Calculated properties

Calculations on lithium chloride monoammoniate (Li(NH3)Cl) (Cmc21) with a fit to the RPA's screening (on r2SCAN's bands) yield an inverse range of the screening of 1.27 Å⁻¹.

Calculations on YSbBr6 (R3) with a fit to the RPA's screening (on r2SCAN's bands) yield an inverse range of the screening of 1.17 Å⁻¹.

With a fit to the RPA's screening (on r2SCAN's bands), we obtain for RbHg2AsBr2 (P-4m2) an inverse range of the screening of 1.10 Å⁻¹.

With a fit to the RPA's screening (on r2SCAN's bands), we obtain for potassium dichloroiodate (KICl2) (Pnnm) an inverse range of the screening of 1.17 Å⁻¹.

Calculations on K2NiF4-type cesium tetrachlorocadmate (I4/mmm) with a fit to the RPA's screening (on r2SCAN's bands) yield an inverse range of the screening of 1.24 Å⁻¹.

With a fit to the RPA's screening (on r2SCAN's bands), we obtain for half-Heusler LiMgBi (F-43m) an inverse range of the screening of 1.06 Å⁻¹.

With a fit to the RPA's screening (on r2SCAN's bands), we obtain for thallium(I) fluoride-I an inverse range of the screening of 1.21 Å⁻¹.

With a fit to the RPA's screening (on r2SCAN's bands), we obtain for Ag1 I2 Li1 (P-4m2) an inverse range of the screening of 1.15 Å⁻¹.

Calculations on Ag1 Cd1 Cs1 S2 (Cmme) with a fit to the RPA's screening (on r2SCAN's bands) yield an inverse range of the screening of 1.24 Å⁻¹.

Calculations on Cu1 Ga1 I4 (I-4) with a fit to the RPA's screening (on r2SCAN's bands) yield an inverse range of the screening of 1.16 Å⁻¹.

Calculations on S5 Zn6 (I-4m2) with a fit to the RPA's screening (on r2SCAN's bands) yield an inverse range of the screening of 1.24 Å⁻¹.

Calculations on Al5 Be4 In3 S16 (P1) with a fit to the RPA's screening (on r2SCAN's bands) yield an inverse range of the screening of 1.24 Å⁻¹.

With a fit to the RPA's screening (on r2SCAN's bands), we obtain for Bi1 Ga1 Mg2 S5 (P3m1) an inverse range of the screening of 1.23 Å⁻¹.

With a fit to the RPA's screening (on r2SCAN's bands), we obtain for indium(III) selenide (In2Se3) (R3m) an inverse range of the screening of 1.19 Å⁻¹.

Calculations on Ga2 In1 S1 Se2 (P1) with a fit to the RPA's screening (on r2SCAN's bands) yield an inverse range of the screening of 1.20 Å⁻¹.

With a fit to the RPA's screening (on r2SCAN's bands), we obtain for As4 Cs2 Ga2 Ge1 (Ibam) an inverse range of the screening of 1.14 Å⁻¹.

Calculations on Ba2 Cl1 P1 (R-3m) with a fit to the RPA's screening (on r2SCAN's bands) yield an inverse range of the screening of 1.17 Å⁻¹.

Calculations on BaH2SI2 (Pnma) with a fit to the RPA's screening (on r2SCAN's bands) yield an inverse range of the screening of 1.18 Å⁻¹.

With a fit to the RPA's screening (on r2SCAN's bands), we obtain for Ag1 Al1 Ge1 Se4 (I-4) an inverse range of the screening of 1.20 Å⁻¹.

Calculations on Li2MgH4 (Pbam) with a fit to the RPA's screening (on r2SCAN's bands) yield an inverse range of the screening of 1.16 Å⁻¹.

Calculations on alpha-eucryptite (LiAlSiO4) with a fit to the RPA's screening (on r2SCAN's bands) yield an inverse range of the screening of 1.38 Å⁻¹.

Calculations on M'-type yttrium tantalate with a fit to the RPA's screening (on r2SCAN's bands) yield an inverse range of the screening of 1.46 Å⁻¹.

With a fit to the RPA's screening (on r2SCAN's bands), we obtain for SbCl3 (Pnma) an inverse range of the screening of 1.23 Å⁻¹.

With a fit to the RPA's screening (on r2SCAN's bands), we obtain for lead(II) bromide (PbBr2) (Fm-3m) an inverse range of the screening of 1.16 Å⁻¹.

With a fit to the RPA's screening (on r2SCAN's bands), we obtain for Cd4 Na1 P3 (R-3m) an inverse range of the screening of 1.20 Å⁻¹.

With a fit to the RPA's screening (on r2SCAN's bands), we obtain for Br4 H8 N2 (I4/mmm) an inverse range of the screening of 1.05 Å⁻¹.

With a fit to the RPA's screening (on r2SCAN's bands), we obtain for Al3 Li1 P4 Zn1 (P-43m) an inverse range of the screening of 1.22 Å⁻¹.

With a fit to the RPA's screening (on r2SCAN's bands), we obtain for aluminum selenide (Al2Se3) (Cc) an inverse range of the screening of 1.18 Å⁻¹.

Calculations on tin selenohypodiphosphate (Sn2P2Se6) (R-3) with a fit to the RPA's screening (on r2SCAN's bands) yield an inverse range of the screening of 1.17 Å⁻¹.

With a fit to the RPA's screening (on r2SCAN's bands), we obtain for Al1 Na1 Te2 (I-42d) an inverse range of the screening of 1.08 Å⁻¹.

With a fit to the RPA's screening (on r2SCAN's bands), we obtain for Bi1 Li1 S2 (I41/amd) an inverse range of the screening of 1.19 Å⁻¹.

With a fit to the RPA's screening (on r2SCAN's bands), we obtain for Sr3In2P4 (Pnnm) an inverse range of the screening of 1.19 Å⁻¹.